Computed values

Sc2O2S [P63/mmc] by DFT (r2SCAN) → root-mean-square displacement of Sc along one axis at 298 K 0.065 Å, root-mean-square displacement of O along one axis at 298 K 0.071 Å, root-mean-square displacement of S along one axis at 298 K 0.069 Å